First-principles data

orthorhombic ordered Bi₂Se₁.₅S₁.₅ in Pmc2₁, orthorhombic, N_{Se} defect, Wyckoff position 2a (0, 0.05, 0.71)
functional: r2SCAN+rVV10 with HSE06 band edges
remark: further charges may be stable
transition level above valence band (+3/-1): 0.40 eV
transition level below conduction band (+3/-1): 1.29 eV

rhombohedral NaBe₂Zn₂P₃ in R3m, rhombohedral, ordered R3m structure with 67% unlike-atom pairs
functional: GGA-PBEsol
remark: doubtful: the gap is so narrow that the bands may be inverted
hole mass (harmonic mean over directions): 0.298 m_e

Sn3Si2 in R-3m, +1% biaxial strain in the (0001) plane
functional: GFN1-xTB (tight binding)
energy relative to the unstrained cell: 1.715 meV/atom
mean in-plane stress, positive in tension: 1.018 GPa

tetragonal Hf₂FeC₂ in I4/mmm, tetragonal, double counting: fixed, bands: pbesol, kelvin: 600
functional: PBEsol+DMFT at 600 K with a fixed double counting, paramagnetic
paramagnet's gap by DMFT: 0.0 eV
paramagnet's largest lasting local moment along one axis by DMFT: 1.93 μB
largest instantaneous local moment along one axis by DMFT: 2.38 μB